- CuI (marshite, F-43m, Z = 4): unit-cell volume (experimental) 222.4 Å³, or 27.80 Å³ per atom
- VN (NaCl type, Fm-3m, 8 atoms per cell): unit-cell volume (experimental) 70.65 Å³, or 8.83 Å³ per atom